First-principles data

compound	symmetry	method	result
tetragonal LaBiO2Cl2	P4mm	r2SCAN	5d orbital population per La atom (occupied states) 1.2; centre of gravity of the occupied La 5d states with respect to the top of the valence band -2.36 eV; 4f orbital population per La atom (occupied states) 0.2; centre of gravity of the occupied La 4f states with respect to the top of the valence band -1.47 eV; 6s orbital population per Bi atom (occupied states) 1.8; centre of gravity of the occupied Bi 6s states with respect to the top of the valence band -7.91 eV
orthorhombic MoFeB	Pnma	r2SCAN	4d orbital population per Mo atom (occupied states) 5.2; occupied Mo 4d band centre relative to E_F -3.39 eV; 3d orbital population per Fe atom (occupied states) 6.7; occupied Fe 3d band centre relative to E_F -3.03 eV; 2p orbital population per B atom (occupied states) 2.7; occupied B 2p band centre relative to E_F -4.24 eV
tetragonal SrMg2AuGa	I4mm	r2SCAN	5d orbital population per Au atom (occupied states) 9.8; occupied Au 5d band centre relative to E_F -4.90 eV; 4s orbital population per Ga atom (occupied states) 1.7; occupied Ga 4s band centre relative to E_F -6.08 eV; 4p orbital population per Ga atom (occupied states) 3.3; occupied Ga 4p band centre relative to E_F -1.72 eV
orthorhombic IrCu2Al4	Cmmm	r2SCAN	5d orbital population per Ir atom (occupied states) 8.3; occupied Ir 5d band centre relative to E_F -3.75 eV; 3d orbital population per Cu atom (occupied states) 9.7; occupied Cu 3d band centre relative to E_F -4.23 eV; 3p orbital population per Al atom (occupied states) 2.3; occupied Al 3p band centre relative to E_F -4.37 eV
tetragonal VCr2Ge	P42/mmc	r2SCAN	3d orbital population per V atom (occupied states) 4.0; occupied V 3d band centre relative to E_F -1.85 eV; 3d orbital population per Cr atom (occupied states) 5.2; occupied Cr 3d band centre relative to E_F -2.23 eV; 4s orbital population per Ge atom (occupied states) 1.3; occupied Ge 4s band centre relative to E_F -10.06 eV
Y2AuAl	Amm2	r2SCAN	4d orbital population per Y atom (occupied states) 2.0; occupied Y 4d band centre relative to E_F -1.88 eV; 5d orbital population per Au atom (occupied states) 9.5; occupied Au 5d band centre relative to E_F -5.11 eV; 3p orbital population per Al atom (occupied states) 2.6; occupied Al 3p band centre relative to E_F -1.84 eV
tetragonal Y2TaIr4Ge3	P-4m2	r2SCAN	4s orbital population per Ge atom (occupied states) 1.3; occupied Ge 4s band centre relative to E_F -9.88 eV; 4p orbital population per Ge atom (occupied states) 2.9; occupied Ge 4p band centre relative to E_F -4.22 eV
MgPt2Zn2	P4/mbm	r2SCAN	5d orbital population per Pt atom (occupied states) 9.4; occupied Pt 5d band centre relative to E_F -3.44 eV; 3d orbital population per Zn atom (occupied states) 10; occupied Zn 3d band centre relative to E_F -7.48 eV
tetragonal MgNi5Ga2	I4/mmm	r2SCAN	3d orbital population per Ni atom (occupied states) 9.0; occupied Ni 3d band centre relative to E_F -1.89 eV; 4s orbital population per Ga atom (occupied states) 1.2; occupied Ga 4s band centre relative to E_F -7.66 eV; 4p orbital population per Ga atom (occupied states) 2.6; occupied Ga 4p band centre relative to E_F -4.45 eV
cubic GdPd2In	Fm-3m	r2SCAN	5d orbital population per Gd atom (occupied states) 2.1; occupied Gd 5d band centre relative to E_F -2.77 eV; 4f orbital population per Gd atom (occupied states) 7.1; occupied Gd 4f band centre relative to E_F -5.18 eV; 4d orbital population per Pd atom (occupied states) 9.3; occupied Pd 4d band centre relative to E_F -3.12 eV
orthorhombic SrPtSi2	Cmcm	r2SCAN	5d orbital population per Pt atom (occupied states) 9.0; occupied Pt 5d band centre relative to E_F -4.38 eV; 3p orbital population per Si atom (occupied states) 3.1; occupied Si 3p band centre relative to E_F -3.36 eV
tetragonal SrSnSe2F	P4/nmm	r2SCAN	5s orbital population per Sn atom (occupied states) 1.6; occupied Sn 5s band centre relative to E_F -6.66 eV; 5p orbital population per Sn atom (occupied states) 1.5; occupied Sn 5p band centre relative to E_F -3.10 eV; 4p orbital population per Se atom (occupied states) 4.7; occupied Se 4p band centre relative to E_F -2.16 eV
triclinic C12H12N8NiO	P-1	r²SCAN+rVV10	2p orbital population per N atom (occupied states) 3.3; centre of gravity of the occupied N 2p states with respect to the top of the valence band -4.57 eV; 1s orbital population per H atom (occupied states) 0.6; centre of gravity of the occupied H 1s states with respect to the top of the valence band -6.70 eV
monoclinic Tl2U3MoO12	C2/m	r²SCAN+U	5f orbital population per U atom (occupied states) 2.4; centre of gravity of the occupied U 5f states with respect to the top of the valence band -3.06 eV; 4d orbital population per Mo atom (occupied states) 3.6; centre of gravity of the occupied Mo 4d states with respect to the top of the valence band -3.72 eV; 2p orbital population per O atom (occupied states) 4.6; centre of gravity of the occupied O 2p states with respect to the top of the valence band -3.32 eV
Ca4Ag2ZnIn	R-3m	r2SCAN	4d orbital population per Ag atom (occupied states) 9.9; occupied Ag 4d band centre relative to E_F -4.80 eV; 3d orbital population per Zn atom (occupied states) 10; occupied Zn 3d band centre relative to E_F -7.36 eV; 5s orbital population per In atom (occupied states) 1.6; occupied In 5s band centre relative to E_F -5.22 eV
LaMg3Ni2	C2/m	r2SCAN	5d orbital population per La atom (occupied states) 2.6; occupied La 5d band centre relative to E_F -1.99 eV; 4f orbital population per La atom (occupied states) 0.2; occupied La 4f band centre relative to E_F -1.41 eV; 3d orbital population per Ni atom (occupied states) 9.0; occupied Ni 3d band centre relative to E_F -1.70 eV
monoclinic YSnF7	P21	r2SCAN	4d orbital population per Y atom (occupied states) 0.9; centre of gravity of the occupied Y 4d states with respect to the top of the valence band -2.37 eV; 5s orbital population per Sn atom (occupied states) 0.5; centre of gravity of the occupied Sn 5s states with respect to the top of the valence band -5.79 eV; 5p orbital population per Sn atom (occupied states) 0.6; centre of gravity of the occupied Sn 5p states with respect to the top of the valence band -3.42 eV
tetragonal Sn4SbTe5	I4/m	r²SCAN+rVV10	5s orbital population per Sn atom (occupied states) 1.9; occupied Sn 5s band centre relative to E_F -6.88 eV; 5p orbital population per Sn atom (occupied states) 2.0; 5s orbital population per Sb atom (occupied states) 1.9; occupied Sb 5s band centre relative to E_F -9.39 eV; 5p orbital population per Sb atom (occupied states) 2.9
monoclinic Ca3Fe5Sn3O16	Pm	r²SCAN+U	2p orbital population per O atom (occupied states) 5.2; occupied O 2p band centre relative to E_F -4.41 eV
ScZr3Pd4	I4/mmm	r2SCAN	3d orbital population per Sc atom (occupied states) 1.7; occupied Sc 3d band centre relative to E_F -2.63 eV; 4d orbital population per Zr atom (occupied states) 2.9; occupied Zr 4d band centre relative to E_F -2.28 eV; 4d orbital population per Pd atom (occupied states) 9.2; occupied Pd 4d band centre relative to E_F -3.78 eV
triclinic C28H46Li2N4	P-1	r²SCAN+rVV10	2p orbital population per C atom (occupied states) 2.8; centre of gravity of the occupied C 2p states with respect to the top of the valence band -7.57 eV; 2p orbital population per N atom (occupied states) 3.2; centre of gravity of the occupied N 2p states with respect to the top of the valence band -6.97 eV; 1s orbital population per H atom (occupied states) 0.6; centre of gravity of the occupied H 1s states with respect to the top of the valence band -8.00 eV
Mg3Mn5O4(BO3)4	P1	r²SCAN+U	3d orbital population per Mn atom (occupied states) 5.0; centre of gravity of the occupied Mn 3d states with respect to the top of the valence band -3.96 eV; 2p orbital population per B atom (occupied states) 1.0; centre of gravity of the occupied B 2p states with respect to the top of the valence band -6.17 eV; 2p orbital population per O atom (occupied states) 5.1; centre of gravity of the occupied O 2p states with respect to the top of the valence band -4.48 eV
orthorhombic In5GaSn2	Pbam	r2SCAN	4p orbital population per Ga atom (occupied states) 1.8; occupied Ga 4p band centre relative to E_F -3.95 eV; 5s orbital population per Sn atom (occupied states) 1.6; occupied Sn 5s band centre relative to E_F -6.42 eV; 5p orbital population per Sn atom (occupied states) 2.3; occupied Sn 5p band centre relative to E_F -3.16 eV
tetragonal Hf2Co2Pd	P4/mbm	r2SCAN	5d orbital population per Hf atom (occupied states) 3.1; occupied Hf 5d band centre relative to E_F -2.54 eV; 3d orbital population per Co atom (occupied states) 7.9; occupied Co 3d band centre relative to E_F -2.13 eV; 4d orbital population per Pd atom (occupied states) 9.2; occupied Pd 4d band centre relative to E_F -3.29 eV
monoclinic MgV2(PO4)2	C2/c	r²SCAN+U	3d orbital population per V atom (occupied states) 3.5; centre of gravity of the occupied V 3d states with respect to the top of the valence band -1.31 eV; 3p orbital population per P atom (occupied states) 1.0; centre of gravity of the occupied P 3p states with respect to the top of the valence band -8.22 eV; 2p orbital population per O atom (occupied states) 5.1; centre of gravity of the occupied O 2p states with respect to the top of the valence band -5.96 eV
tetragonal AcRePO	P4/nmm	r2SCAN	3p orbital population per P atom (occupied states) 3.5; occupied P 3p band centre relative to E_F -4.26 eV; 2p orbital population per O atom (occupied states) 4.5; occupied O 2p band centre relative to E_F -3.50 eV
LaNbO4	I41/amd	r2SCAN	5d orbital population per La atom (occupied states) 1.1; centre of gravity of the occupied La 5d states with respect to the top of the valence band -2.03 eV; 4f orbital population per La atom (occupied states) 0.2; centre of gravity of the occupied La 4f states with respect to the top of the valence band -1.14 eV; 4d orbital population per Nb atom (occupied states) 2.7; centre of gravity of the occupied Nb 4d states with respect to the top of the valence band -2.57 eV
orthorhombic Ba3Pd3Zn	Cmcm	r2SCAN	5p orbital population per Ba atom (occupied states) 6.0; occupied Ba 5p band centre relative to E_F -14.03 eV; 4d orbital population per Pd atom (occupied states) 9.6; occupied Pd 4d band centre relative to E_F -2.77 eV; 3d orbital population per Zn atom (occupied states) 10; occupied Zn 3d band centre relative to E_F -7.36 eV
hexagonal Ta2Cr3Ge	P63/mmc	r2SCAN	5d orbital population per Ta atom (occupied states) 4.0; occupied Ta 5d band centre relative to E_F -2.38 eV; 3d orbital population per Cr atom (occupied states) 5.2; occupied Cr 3d band centre relative to E_F -2.10 eV; 4s orbital population per Ge atom (occupied states) 1.2; occupied Ge 4s band centre relative to E_F -10.07 eV
Co2CrTe6	R3	r2SCAN	3d orbital population per Co atom (occupied states) 8.0; occupied Co 3d band centre relative to E_F -1.71 eV; 3d orbital population per Cr atom (occupied states) 5.0; occupied Cr 3d band centre relative to E_F -2.17 eV; 5s orbital population per Te atom (occupied states) 1.9; occupied Te 5s band centre relative to E_F -11.46 eV
orthorhombic Na2ZnSi	Cmcm	r2SCAN	3d orbital population per Zn atom (occupied states) 10; occupied Zn 3d band centre relative to E_F -7.55 eV; 3p orbital population per Si atom (occupied states) 4.0; occupied Si 3p band centre relative to E_F -1.76 eV
tetragonal CaNi2Ga2	I4/mmm	r2SCAN	3d orbital population per Ni atom (occupied states) 8.9; occupied Ni 3d band centre relative to E_F -1.97 eV; 4s orbital population per Ga atom (occupied states) 1.4; occupied Ga 4s band centre relative to E_F -6.69 eV; 4p orbital population per Ga atom (occupied states) 2.6; occupied Ga 4p band centre relative to E_F -2.70 eV